Computed values

Ir4In4AlB (C2/m)
functional: r2SCAN+D3(BJ)
conventional cell volume: 331.6 Å³
number of formula units Z: 2

V7S8 (C2)
functional: DFT (r2SCAN)
conventional cell volume (Z = 2): 483.9 Å³

Cd3(OH)2Cl4 (R-3m, No. 166)
functional: HSE06+D3
conventional cell volume (hexagonal axes, Z = 3): 592.4 Å³
volume per atom: 17.95 Å³

scandium tin nitride Sc2Sn3N4 (P2_1/m, No. 11)
functional: r2SCAN+rVV10
unit cell volume (Z = 2): 270.9 Å³
volume per atom: 15.05 Å³

Na12In2CuAgO8 (Amm2)
functional: DFT (PBE)
cell volume (Z = 2): 893.2 Å³

elemental silicon (Si) (Ia-3, No. 206)
functional: DFT (PBE)
unit cell volume: 296.3 Å³
number of atoms in the cell: 16

calcium monoselenide (CaSe) (P6_3/mmc, No. 194)
functional: PET-MAD-S 1.6 (machine-learned potential)
unit cell volume: 128.0 Å³
number of formula units Z: 2

Li2CaMgCl6 (R3)
functional: SevenNet-l3i5 (machine-learned potential)
conventional cell volume (hexagonal axes): 664.1 Å³
number of atoms in the cell: 30

dysprosium iridium silicide DyIr2Si (I4_1/amd, No. 141)
functional: DFT (PBE)
volume of the unit cell: 577.3 Å³
number of atoms in the cell: 32

barium bismuth arsenide Ba3BiAs4 (Immm, No. 71)
functional: r2SCAN+rVV10
unit-cell volume (16 atoms): 533.4 Å³

potassium hafnium titanium sulfide K4Hf3TiS8 (R-3m, No. 166)
functional: DFT (r2SCAN)
cell volume V (hexagonal axes): 1039 Å³
number of formula units Z: 3
volume per atom: 21.64 Å³

Li2TlAsBr6 (R-3, No. 148)
functional: DFT (LDA)
unit-cell volume (hexagonal axes): 838.8 Å³
number of formula units Z: 3

hcp elemental tantalum
functional: SCAN
conventional cell volume: 36.17 Å³
number of atoms in the cell: 2

rock salt gallium monophosphide (Fm-3m, No. 225)
functional: SG4
cell volume V: 130.3 Å³
number of atoms in the cell: 8
volume per atom: 16.29 Å³

chalcopyrite CuAlSe2 (I-42d)
functional: PET-OMat-S (machine-learned potential)
unit cell volume (Z = 4): 354.6 Å³

NaBiGeCl6 (P4_2nm, No. 102)
functional: r2SCAN+rVV10
volume of the unit cell (Z = 2): 494.1 Å³